Simulation summary

Q: What does DFT-r2SCAN give for Be$_2$ZnNa$_2$O$_4$ in Cm?
A: The conventional cell volume (Z = 2) is 220.0 Å³.